DFT results

Calculations on K4MgCrMo2O12 (P-3) (element: Li) with r2SCAN meta-GGA yield an average binding energy of interstitial Li of 1.91 eV, an average open-circuit voltage (OCV) for Li insertion of 1.91 V, a volume increase of the Li-filled structure relative to the unfilled host of -1.5 %, an incorporated Li content x (atoms/f.u.) of 1 and an energy above competing phases after full Li insertion of 74 meV atom⁻¹.